We ran r²SCAN on TiNbPtAl (Pmmm) and found that its unit cell volume is 63.48 Å³ and its number of atoms in the cell is 4. When SrPdSn3 (Fmm2, orthorhombic) is calculated with optB88-vdW, the unit cell volume (Z = 4) is 558.2 Å³ and the volume per atom is 27.91 Å³.